{"compound": "cesium strontium fluoride (Cs₂SrF₄)", "space_group": "I4/mmm, tetragonal", "method": "DFT (r2SCAN)", "magnetic moment [μB/formula unit]": 0.00}
{"compound": "cobalt nickel boride (Co₅NiB₂)", "space_group": "C2, monoclinic", "method": "HISS", "remark": "another spin order may be lower", "magnetic moment [μB/formula unit]": 8.87}
{"compound": "CeThN2", "space_group": "P4/nmm", "method": "DFT (r2SCAN)", "magnetic moment [μB/formula unit]": 0.81}
{"compound": "AgHg2AlTe4", "space_group": "I-42m", "method": "hybrid DFT (HSE06)", "magnetic moment [μB/formula unit]": 0.00}
{"compound": "MgInO2", "space_group": "Immm", "method": "DFT (r2SCAN)", "magnetic moment [μB/formula unit]": 0.00}
{"compound": "OsF6", "space_group": "R-3", "method": "vdW-DF2", "remark": "another spin order may be lower", "magnetic moment [μB/formula unit]": 2.00}
{"compound": "intermetallic RbPdCd₃", "space_group": "Imma, orthorhombic", "method": "r2SCAN+rVV10", "magnetic moment [μB/formula unit]": 0.00}
{"compound": "KSr₂PbCuO₄", "space_group": "P1̄, triclinic", "method": "DFT (r2SCAN)", "magnetic moment [μB/formula unit]": 0.00}
{"compound": "sodium barium oxide (Na₄BaO₃)", "space_group": "C2/m, monoclinic", "method": "DFT-PBEsol", "magnetic moment [μB/formula unit]": 0.00}
{"compound": "hafnium zirconium cobalt arsenide (HfZrCoAs)", "space_group": "P2₁/m, monoclinic", "method": "DFT (r2SCAN)", "magnetic moment [μB/formula unit]": 0.00}
{"compound": "barium manganese aluminum nitride (Ba₂MnAlN₃)", "space_group": "Cmce, orthorhombic", "method": "DFT (r2SCAN)", "magnetic moment [μB/formula unit]": 0.00}
{"compound": "platinum germanide (Pt₃Ge)", "space_group": "Imma, orthorhombic", "method": "DFT (r2SCAN)", "magnetic moment [μB/formula unit]": 0.00}
{"compound": "intermetallic La₂MgCu₂", "space_group": "P4/mbm, tetragonal", "method": "DFT (r2SCAN)", "magnetic moment [μB/formula unit]": 0.00}
{"compound": "Sc₄CoZnAlGa", "space_group": "R3m, rhombohedral", "method": "rev-vdW-DF2", "remark": "another spin order may be lower", "magnetic moment [μB/formula unit]": 0.62}
{"compound": "potassium osmium oxide (KOs₂O₆)", "space_group": "Fd3̄m, cubic", "method": "r2SCAN0", "remark": "in its own antiferromagnetic order", "magnetic moment [μB/formula unit]": 0.00}
{"compound": "ZrCuGeAs", "space_group": "P4/nmm, tetragonal", "method": "DFT (r2SCAN)", "magnetic moment [μB/formula unit]": 0.00}